Calculated properties

Crystal & Space group & Case & Method & Result \\
\hline
La4CuZn(1 1 0) slab & P4/mmm & slab thickness = 10.5 Å & HSE & calculated E_gap 0.00 eV \\
BiAlCl6 & P21/c & - & r²SCAN+rVV10 & average Bi vibrational frequency ω_av 79 cm^-1; average Al vibrational frequency ω_av 362 cm^-1; average Cl vibrational frequency ω_av 168 cm^-1 \\
YCuMnGe2 & I-4m2 & -1.5% uniaxial deformation along [110] & r²SCAN+rVV10 & magnetic moment per atom 0.74 Bohr magnetons per atom \\
SrCrO(AsO4) & C2/c & - & r²SCAN+U & AFM ordering temperature (T_N) 36 K; mean-field critical temperature 182 K; Curie–Weiss temperature -168 K; total magnon bandwidth W_mag 33 meV; maximum magnon velocity 17 km s⁻¹; slowest magnon speed 1.0 km s⁻¹ \\
YZr2Cu4Si4 & Immm & - & r²SCAN & Si–Si nearest-neighbor distance 2.38 Å; first-neighbor distance r(Cu–Si) 2.40 Å; first-neighbor distance r(Zr–Si) 2.83 Å; first-neighbor distance r(Y–Si) 2.86 Å \\
C13H14N4O5 & P-1 & - & r²SCAN+rVV10 & first-neighbor distance r(H–N) 1.04 Å; first-neighbor distance r(C–H) 1.08 Å; first-neighbor distance r(O–N) 1.23 Å; first-neighbor distance r(C–O) 1.25 Å; first-neighbor distance r(C–N) 1.34 Å \\
Cd2(SO4)(OH)2 & P21/c & - & r²SCAN shifted to the HSE06 gap & zero-frequency electronic refractive index 1.68; electronic contribution to the dielectric constant 2.82; refractive index at 589 nm 1.70; long-wavelength Δn 0.012; optical birefringence at 589 nm 0.014; Abbe value 56 \\
ScN(100) (Fm-3m) covered by TiO2(100) (P42/mnm) & - & - & r²SCAN+rVV10 with HSE06 band edges & ΔE_v (TiO2 relative to ScN) -2.95 eV; ΔE_c (TiO2 relative to ScN) -0.500 eV \\
Hf2ZrSiC4 & P3m1 & - & HSE & calculated maximum gap around the Fermi energy 1.772 eV; calculated gap between the highest occupied and lowest unoccupied levels 1.772 eV \\
Pd14GaGe & Amm2 & - & r²SCAN & ⟨q_Bader⟩(Pd) -0.09 e; ⟨q_Bader⟩(Ga) 0.73 e; ⟨q_Bader⟩(Ge) 0.54 e \\
beta-lithium orthophosphate & Pmn21 & substitutional S impurity at the O site (S_O), on the 4b lattice site at 0.21, 0.69, 0.4 & r²SCAN with HSE06 band edges & E(+2/+1) - E_VBM 0.02 eV; E_CBM - E(+2/+1) 7.99 eV; E(+1/0) - E_VBM 1.39 eV; E_CBM - E(+1/0) 6.62 eV; E(0/-2) - E_VBM 7.68 eV; E_CBM - E(0/-2) 0.33 eV \\
La6CBi2N & Fm-3m & - & r²SCAN+rVV10 & electronic DOS at the Fermi energy 0.74 per eV per atom \\